| compound | symmetry | functional | formation energy [eV per atom] |
|---|---|---|---|
| sodium nickel uranium selenide (NaNiUSe3) | Cmcm, orthorhombic | r2SCAN | -1.2 |
| Nb2NiRh3Al6 | I4mm | PBEsol | -0.7 |
| LaTcO2N | Pna21 | HSE06 | -2.0 |
| intermetallic MoRh6Ga | P4/mmm, tetragonal | r2SCAN | -0.3 |